KPuS2 (potassium plutonium sulfide) in R-3m was studied in r²SCAN+rVV10, where its site-projected magnetic moment of Pu equals 4.74 μB and its site-projected magnetic moment of S equals -0.06 μB. Within r²SCAN+U, RbKMnO4 (rubidium potassium manganese oxide) in Pnma is found to have a site-projected magnetic moment of Mn of 0.81 μB. YAg2F6 (yttrium silver fluoride) in C2/m was studied in r²SCAN, where its site-projected magnetic moment of Ag equals 0.32 μB. Within r²SCAN, Ru3IrO8 (ruthenium iridium oxide) in Immm is found to have a site-projected magnetic moment of Ir of -0.18 μB.